Computed values

PET-OMAD-S (machine-learned potential) run on ordered Hg₀.₅Zn₀.₅Se₀.₂₅Te₀.₇₅ [Pm], +1% equibiaxial strain in (001) finished: E_strained − E_unstrained = 1.494 meV per atom, avg. in-plane stress (+ = tension) = 0.801 GPa
GGA-PBE run on lithium antimonide [Fm3̄m], uniaxial strain ε = +0.8% along [110] finished: E_strained − E_unstrained = 0.198 meV per atom, uniaxial normal stress (compression negative) = 0.457 GPa
MACE-MPA-0+D3(BJ) (machine-learned potential) run on rock-salt CaSe [Fm-3m], +1.5% uniaxial strain along [001] finished: E_strained − E_unstrained = 1.969 meV per atom, uniaxial normal stress (compression negative) = 1.596 GPa
PET-OMAD-S+D3(BJ) (machine-learned potential) run on ordered MoS₁.₅Te₀.₅ [P3m1], uniaxial strain ε = +4.5% along [0001] finished: E_strained − E_unstrained = 8.399 meV per atom, uniaxial normal stress (compression negative) = 2.989 GPa